Computed values

crystal, symmetry, system, method, cleavage energy Ecl [J m-2]
Cu2SO4, Fddd, "sheet, 3 layers", vdW-DF2, 0.65
SnGeBi4Se8, No. 8, "nanosheet, 1-layer-thick film", PBE+D3(BJ), 0.44